Simulation summary

| compound | space group | method | shear modulus of elasticity [GPa] | modulus of elasticity [GPa] | ν | calculated density [g/cm^3] | inverse volume compressibility [GPa] | universal anisotropy index (5G_V/GR + KV/KR − 6) |
|---|---|---|---|---|---|---|---|---|
| Ba3Ga2O8Zr | P-3m1 | r2SCAN | 54.2 | 139 | 0.28 | 5.82 | 105 | 0.64 |